Calculated properties

Crystal	Space group	Case	Method	Remark	Result
hexagonal zinc telluride	P63mc	-	r2SCAN+rVV10	-	mean phonon frequency (Zn) 141 cm-1; mean phonon frequency (Te) 116 cm-1
Sc4InSbN2	P-6m2	-	r2SCAN meta-GGA	-	volume 17.0 Å³/atom
Nb5Ru6Zn	Cmmm	-	r2SCAN meta-GGA	-	reflectance (450 nm) 60 %; reflectance (550 nm) 58 %; reflectance (633 nm) 57 %; reflectance (650 nm) 57 %
SrCuZnGa	R3m	-	r2SCAN meta-GGA	-	interband ε2 (3 eV) 6.2; interband ε2 (5 eV) 5.4
β-tellurium(IV) oxide	Pbca	conduction-band electrons	r2SCAN+SOC	-	Seebeck coefficient at 600 K (doping 1e+18 per cm³) -512 μV/K; Seebeck coefficient at 600 K (doping 1e+19 per cm³) -315 μV/K; Seebeck coefficient at 600 K (doping 1e+20 per cm³) -135 μV/K
β-brass (CuZn)	Pm-3m	+1.5% (111) biaxial strain	r2SCAN meta-GGA	without LO-TO splitting	top optical phonon 212 cm-1
tetragonal SrLaAuZn	P4mm	-	r2SCAN meta-GGA	-	field gradient Vzz (Sr) -1.07 ×10²¹ V/m²; field gradient's asymmetry (Sr) 0.00; quadrupole coupling size (Sr) 7.87 MHz; highest NQR line (Sr) 1.31 MHz; field gradient Vzz (La) 2.06 ×10²¹ V/m²; field gradient's asymmetry (La) 0.00
cubic Nb3Cr5	Im-3m	-	r2SCAN meta-GGA	-	density of states within about 0.2 eV of the Fermi level 0.642 states/eV per atom
orthorhombic RbCu2VS4	Ama2	magnesium-for-copper substitution (Mg_Cu), 4a site (0, 0, 0.26), most favorable growth conditions for the defect	r2SCAN with HSE06 band edges	-	formation energy with Fermi level at valence band top (charge +1) 0.12 eV; formation energy with Fermi level at valence band top (charge 0) 1.15 eV
Ni4Au	C2/m	-	HSE06 hybrid DFT	doubtful: the run may have ended in a false, metastable or unconverged electronic or spin state	lowest optical phonon at the zone centre (negative if imaginary) -153.7 cm⁻¹
TcOF3	P212121	-	HSE06 hybrid DFT	-	computed band gap 1.53 eV
triclinic zinc molybdenum oxide	P-1	-	HSE06 hybrid DFT	-	electronic permittivity 3.34; refractive index 1.83; birefringence 0.053; reflectance below the gap 0.086; electronic polarisability 9.01 Å³ per formula unit
Sc2SbAsO6	R3m	+1.6% biaxial strain in the (10-10) plane	PET-OMat-S+D3(BJ) (machine-learned potential)	-	lowest optical phonon at the zone centre (negative if imaginary) 60.86 cm⁻¹
tetragonal BaCu2SnGe	P4/nmm	-	r2SCAN meta-GGA	-	permittivity at 633 nm (ε1) -4.8; permittivity at 633 nm (ε2) 10
Fe5Al2SiB2	Pm	-	r2SCAN meta-GGA	-	electrons per atom (filled shells, B 2p) 2.6; band centre from the Fermi level (filled shells, B 2p) -4.69 eV
hexagonal La3Pt2CuIn3	P-62m	(10-10) surface, slab thickness = 6.7 Å	r2SCAN+SOC	doubtful: it includes the strain energy of another functional's geometry	surface energy 1.17 J/m2
monoclinic BaCo2Si2O7	C2/c	-	r2SCAN+U	-	rms displacement along one axis at 298 K (Ba) 0.098 Å; rms displacement along one axis at 298 K (Co) 0.089 Å; rms displacement along one axis at 298 K (Si) 0.077 Å; rms displacement along one axis at 298 K (O) 0.104 Å
trigonal NaRhS2	P-3m1	-	PBE0	-	computed band gap 2.82 eV
monoclinic barium calcium tungsten oxide	C2/m	-	DFT (PBEsol)	-	lowest optical phonon at the zone centre (negative if imaginary) 32.58 cm⁻¹; mean electronic relative permittivity 4.585; long-wavelength refractive index (mean over directions) 2.141
MoPt4	I4/mmm	-	EAM (force field)	-	shear modulus (Hill average) 51.11 GPa; Young's modulus (Hill average) 142.9 GPa; elastic constant C11 316.3 GPa; elastic constant C12 178.2 GPa; elastic constant C13 211.2 GPa; elastic constant C33 266.3 GPa
rhombohedral MgCrV3S8	R3m	-	r2SCAN+SOC	-	orbital moments (spins along c, V) -0.017 μB; orbital moments (spins along a, V) -0.021 μB
amorphous Al0.6P0.4O1.9 on InGaP2	-	-	dielectric-dependent PBE0	a learned potential made the glass; this method failed its lab check	computed insulator gap 8.621 eV
hexagonal Ta4InSiC2	P-6m2	-	r2SCAN meta-GGA	-	mean Bader charge (Ta) 1.37 e; mean Bader charge (In) -0.50 e; mean Bader charge (Si) -0.96 e; mean Bader charge (C) -2.00 e
ABW-type RbAlSiO4	-	-	r2SCAN meta-GGA	-	largest Pockels coefficient 1.25 pm/V; largest n3r 4.61 pm/V; largest n3r over the permittivity along the field 0.62 pm/V